DFT results

With r²SCAN, we obtain for CuZn3GaS5 [No. 20] a total magnetic moment per atom of 0.00 μ_B/atom.
With r2SCAN+rVV10, we obtain for Rb2KTlTe4 [No. 187] a total magnetic moment per atom of 0.00 μ_B/atom.
With GGA-PBE, we obtain for Lu3O4Cl [No. 166] a total magnetic moment per atom of 0.00 μ_B/atom.
Calculations on U5CN3 [No. 156] with r²SCAN yield a total magnetic moment per atom of 0.21 μ_B/atom.
With r2SCAN+U, we obtain for Ca4Mn3O7 [R3] a total magnetic moment per atom of 0.00 μ_B/atom.
With HSE06, we obtain for elpasolite Cs2KLuF6 a total magnetic moment per atom of 0.00 μ_B/atom.
Calculations on CsSb(PO4)2 [R-3] with r²SCAN yield a total magnetic moment per atom of 0.00 μ_B/atom.
With r2SCAN+U, we obtain for Mn4NCl5 [No. 157] a total magnetic moment per atom of 0.00 μ_B/atom.